Simulation summary

Within GGA-PBEsol, sodium hexafluorotitanate (space group #189) (remark: without LO-TO splitting) is found to have a maximum zone-center phonon frequency (no LO-TO splitting) of 502 cm⁻¹.

MgZnSe2 (space group Pmc21) was studied in r2SCAN+rVV10 (remark: without LO-TO splitting), where its maximum zone-center phonon frequency (no LO-TO splitting) equals 299 cm⁻¹.

Sn2Pb3CdS6 (space group #6) (at 6 GPa) was studied in SevenNet-0 (machine-learned potential) (remark: without LO-TO splitting), where its maximum zone-center phonon frequency (no LO-TO splitting) equals 256 cm⁻¹.

Within r2SCAN+U, SnCr2ZnO6 (space group #146) (remark: without LO-TO splitting) is found to have a maximum zone-center phonon frequency (no LO-TO splitting) of 660 cm⁻¹.

Within r2SCAN+rVV10, CsLiBr2 (space group P4/nmm) (remark: without LO-TO splitting) is found to have a maximum zone-center phonon frequency (no LO-TO splitting) of 358 cm⁻¹.

Within SevenNet-l3i5 (machine-learned potential), CrV3 (space group P4/nmm) (remark: without LO-TO splitting) is found to have a maximum zone-center phonon frequency (no LO-TO splitting) of 264 cm⁻¹.

Within r2SCAN+rVV10, SnIn2ZnAs4 (space group #121) (remark: without LO-TO splitting) is found to have a maximum zone-center phonon frequency (no LO-TO splitting) of 236 cm⁻¹.

GaZnTiMg (space group #47) was studied in GGA-PBEsol (remark: without LO-TO splitting), where its maximum zone-center phonon frequency (no LO-TO splitting) equals 324 cm⁻¹.

Within HSE06 hybrid DFT, MgNi4Sb (space group #12) (remark: without LO-TO splitting) is found to have a maximum zone-center phonon frequency (no LO-TO splitting) of 343 cm⁻¹.

Ga4Au3RbS8 (space group #55) was studied in r2SCANh (remark: without LO-TO splitting), where its maximum zone-center phonon frequency (no LO-TO splitting) equals 414 cm⁻¹.

Within GGA-PBEsol, hafnium oxysulfide (space group #198) (+3% strain applied along the [001] axis) (remark: without LO-TO splitting) is found to have a maximum zone-center phonon frequency (no LO-TO splitting) of 596 cm⁻¹.

Within PET-MAD-S 1.6 (machine-learned potential), HfAg2Cs2S4 (space group #21) (remark: without LO-TO splitting) is found to have a maximum zone-center phonon frequency (no LO-TO splitting) of 360 cm⁻¹.